{"compound": "intermetallic Cs₅Hg₁₉", "space_group": "I4/m", "method": "DFT-r2SCAN", "real part of the dielectric function at 633 nm": 4.4, "optical dielectric constant (imaginary part, 633 nm)": 10}
{"compound": "calcium lanthanum yttrium selenide (CaLaY₂Se₄)", "space_group": "P2/m", "method": "r2SCAN+rVV10", "real part of the dielectric function at 633 nm": -1.8, "optical dielectric constant (imaginary part, 633 nm)": 2.6}
{"compound": "La3Pd7Ga2", "space_group": "I4/mmm", "method": "DFT-r2SCAN", "real part of the dielectric function at 633 nm": 4.1, "optical dielectric constant (imaginary part, 633 nm)": 17}
{"compound": "intermetallic Ag₂Au", "space_group": "Immm", "method": "DFT-r2SCAN", "real part of the dielectric function at 633 nm": -16, "optical dielectric constant (imaginary part, 633 nm)": 2.5}
{"compound": "intermetallic La₄In₅", "space_group": "P6₃/mcm", "method": "DFT-r2SCAN", "real part of the dielectric function at 633 nm": -9.7, "optical dielectric constant (imaginary part, 633 nm)": 19}
{"compound": "yttrium rhodium silicide (YRh₃Si₂)", "space_group": "P6/mmm", "method": "DFT-r2SCAN", "real part of the dielectric function at 633 nm": 0.81, "optical dielectric constant (imaginary part, 633 nm)": 17}
{"compound": "samarium iron boride (SmFeB₄)", "space_group": "Pbam", "method": "DFT-r2SCAN", "real part of the dielectric function at 633 nm": 4.8, "optical dielectric constant (imaginary part, 633 nm)": 16}
{"compound": "intermetallic Y₂RhIn", "space_group": "P4/mmm", "method": "DFT-r2SCAN", "real part of the dielectric function at 633 nm": 0.36, "optical dielectric constant (imaginary part, 633 nm)": 14}